1. orthorhombic CeCoO₃ (Cmcm, No. 63): r²SCAN+U distance to the next valence band of its spin 0.00 eV
2. monoclinic CaWN₃ (C2/m, No. 12): r²SCAN bulk over shear modulus 2.89, longitudinal sound speed 5.47 km/s, transverse sound speed 2.66 km/s, mean sound speed 2.99 km/s, Debye temperature 366 K, minimum lattice thermal conductivity 1.0 W/(m K)
3. M'-type GdTaO₄, C dopant on an O site (4-fold site), 1 in 16: HSE calculated widest gap near the Fermi level 3.332 eV, calculated gap between filled and empty levels 3.332 eV, net spin moment of the cell 28 μB, largest spin moment on one atom 6.941 μB
4. monoclinic K₂Cr₂GeSe₆ (C2/m, No. 12): r²SCAN+rVV10 distance to the next valence band of its spin 0.00 eV